1. FeNi<sub>3</sub>B<sub>2</sub> (Fmm2): PBEsol (remark: not the ground state) volume 8.5 A^3/atom
2. Ca<sub>3</sub>Mg<sub>12</sub>Rh<sub>4</sub> (P6<sub>3</sub>/mmc): r2SCAN EFG tensor eigenvalue V<sub>zz</sub> for Ca 2.22 ×10²¹ V/m², asymmetry parameter of the electric field gradient at Ca 0.08, abs(C<sub>Q</sub>) for Ca 2.19 MHz, highest-frequency Ca NQR line 0.468 MHz
3. Zr<sub>4</sub>Nb<sub>4</sub>Ni (C2/m): r2SCAN with the coupling to phonons r2SCAN electronic specific heat coefficient γ, including any spin-orbit correction 64.45 mJ/(mol K²)
4. HgWO4 (C2/c), (111) surface, ending in O over O and O: r2SCAN direction-averaged surface stress (tensile positive) 1.0 N/m
5. Nb<sub>2</sub>RhSe<sub>6</sub> (C2/m): r2SCAN+rVV10 EFG tensor eigenvalue V<sub>zz</sub> for Rh 6.44 ×10²¹ V/m², asymmetry parameter of the electric field gradient at Rh 0.54, EFG tensor eigenvalue V<sub>zz</sub> for Nb 2.68 ×10²¹ V/m², asymmetry parameter of the electric field gradient at Nb 0.61, abs(C<sub>Q</sub>) for Nb 20.7 MHz, highest-frequency Nb NQR line 3.35 MHz
6. WMoTe<sub>3</sub>Se (P3m1), calculated at 300 K: r2SCAN+rVV10 50% quantile of the κ<sub>L</sub>-weighted phonon frequency distribution for a 100 nm grain size 67 1/cm, 90% quantile of the κ<sub>L</sub>-weighted phonon frequency distribution for a 100 nm grain size 105 1/cm
7. thortveitite-type magnesium diarsenate: r2SCAN modulus of rigidity 56 GPa, Young modulus 146 GPa
8. TaS5 (P21/m): r2SCAN+rVV10 volume 21.4 A^3/atom
9. BaY<sub>2</sub>ZnO<sub>5</sub> (Pnma), positive charge carriers (holes): HSE06+SOC absolute Seebeck coefficient S(T = 900 K) at doping level N = 1e+18 cm⁻³ 716 μV/K, absolute Seebeck coefficient S(T = 900 K) at doping level N = 1e+19 cm⁻³ 517 μV/K, absolute Seebeck coefficient S(T = 900 K) at doping level N = 1e+20 cm⁻³ 320 μV/K, absolute Seebeck coefficient S(T = 900 K) at doping level N = 1e+21 cm⁻³ 129 μV/K
10. La<sub>2</sub>PtGe<sub>3</sub> (Fmmm): r2SCAN real part of the dielectric constant at a wavelength of 633 nm 3.2, dielectric loss factor ε″ at 633 nm wavelength 16
11. Na<sub>2</sub>ThSnS<sub>4</sub> (P2/m): PBEsol frequency of the lowest Γ-point optical mode (negative values denote imaginary frequencies) 57.08 1/cm, relative permittivity ε<sub>r</sub> (electronic contribution, averaged over directions) 6.779, directionally averaged long-wavelength refractive index 2.604
12. BaMgIn<sub>3</sub>, (100) thin film, ca. 7 Å thick, outermost indium exchanged for gallium: PBEsol mean nearest-neighbour (NN) spacing 2.922 Å, z<sub>max</sub> − z<sub>min</sub> of the atomic positions 4.849 Å, shortest interatomic distance between a substituted site and the remainder of the film 2.700 Å
13. Ca<sub>6</sub>N<sub>3</sub>H<sub>2</sub>Br (P-3m1): r2SCAN Pugh ratio (K/G) 1.40, longitudinal elastic wave velocity (v<sub>l</sub>) 6.18 km s⁻¹, shear wave velocity 3.74 km s⁻¹, mean acoustic wave velocity 4.14 km s⁻¹, Debye temp. 475 K, minimum lattice thermal conductivity κ<sub>min</sub> 1.1 W m⁻¹ K⁻¹
14. NaSr<sub>2</sub>OsO<sub>6</sub> (P2<sub>1</sub>/c), (010) surface plane, terminated by O over O: r2SCAN surface energy γ 0.75 J m⁻²
15. Cu<sub>4</sub>HfTe<sub>4</sub> (I-42m), conduction electrons: r2SCAN+SOC (remark: The undoped crystal's own electrons and holes change the coefficient by 10 μV/K or more up to 10¹⁸ per cm³ at 900 K, and the second set's often at heavier doping and lower temperature too. Those values hang on the gap, and on giving electrons and holes the same relaxation time. r2SCAN usually makes a gap too narrow. HSE06 gives these bands a gap of 1.88 eV) absolute Seebeck coefficient S(T = 900 K) at doping level N = 1e+18 cm⁻³ -709 μV/K, absolute Seebeck coefficient S(T = 900 K) at doping level N = 1e+19 cm⁻³ -522 μV/K, absolute Seebeck coefficient S(T = 900 K) at doping level N = 1e+20 cm⁻³ -325 μV/K, absolute Seebeck coefficient S(T = 900 K) at doping level N = 1e+21 cm⁻³ -144 μV/K
16. yttrium orthoborate (Ama2): r2SCAN a-axis hole mass m<sub>h</sub>,a 0.89 m₀, hole eff. mass (b direction) 3.9 m₀, hole eff. mass (c direction) 8.7 m₀